Computed values

We ran HSE06+SOC on electrons in the conduction band of Au1 Ge1 In1 S3 in Cmcm and found that its Seebeck coefficient at 900 K (doping 1e+18 per cm³) is -579 μV/K, its Seebeck coefficient at 900 K (doping 1e+19 per cm³) is -384 μV/K, its Seebeck coefficient at 900 K (doping 1e+20 per cm³) is -210 μV/K and its Seebeck coefficient at 900 K (doping 1e+21 per cm³) is -106 μV/K. We ran GAM on Cu5 Pt4 in I4/mmm and found that its theoretical band gap is 0.00 eV.